DFT results

A statistically disordered mixed crystal of AlNb₀.₇₅Ta₀.₂₅O₄ [C2/m] was studied in r2SCAN, where its formation energy equals -3.1 eV/atom.
Within r2SCAN + SOC, AgCrZrS₄ [P2/m] is found to have a magnetic anisotropy constant of 0.0078 MJ/m³ and a magnetic anisotropy energy of 0.0070 meV per magnetic atom.
Within SevenNet-l3i5 (machine-learned potential), CuSnO3 [Pnma] is found to have a volume of 11 Å³/atom.
Within r2SCAN, La₂Rh₅Zn₁₂ [R3̄m] is found to have a resistivity times mean free path along worst axis of 24.2 ×10⁻¹⁶ Ω m².
Nb₂WMo [Cmm2] was studied in rev-vdW-DF2, where its volume equals 17 Å³/atom.
Within r2SCAN, from the optical spectrum, ZrAl3-type Pd₃In [I4/mmm] is found to have a plasma energy of the free electrons of 3.26 eV.
Within r2SCAN+rVV10, Th₈Tc₃Te₄S [R3̄m] is found to have a theoretical band gap of 0.0 eV.
A (100) slab of TaCoNi₂ (roughly 7 Å in thickness, outermost Co sites occupied by Ru) was studied in PBEsol, where its theoretical band gap equals 0.0 eV.
Within r2SCAN, MoPt₁₂In₃ [P4/mmm] is found to have a theoretical band gap of 0.0 eV.
SrCu₂SiS₄ [I4̄2m] was studied in r2SCAN, where its bulk modulus equals 65 GPa.
BaMg2OsH8 [P42/mmc] was studied in r2SCAN shifted to the HSE06 gap, where its onset of direct absorption at 1 per μm equals 4.23 eV, its theoretical onset above band gap equals 0.92 eV, its onset of direct absorption at 10 per μm equals 4.93 eV, its direct absorption at 589 nm equals 0.00 per μm and its efficiency of an ideal solar cell 0.5 μm thick by direct absorption equals 0.3 %.
Within r2SCAN+U, CrHfF₆ [I4/mmm] is found to have a net magnetic moment of 0.0 μB/atom.
Within r2SCAN, an oxygen–gallium defect pair (Oᵢ–Ga_Si) in 4H-silicon carbide [P6₃mc] is found to have a metastable transition level above valence band (-2/-3) of 1.52 eV.
CdAg4As2 [R-3m] was studied in PET-OMat-S (machine-learned potential), where its formation energy equals 0.1 eV/atom.
ScAuO₂ [R3̄m] was studied in SCAN, where its volume equals 14 Å³/atom.
Within full matrix elements in PBEsol, on HSE06's bands, ZrRhAs [F4̄3m] (carriers: holes) is found to have a hole mobility from full matrix elements of 240 cm²/(V s).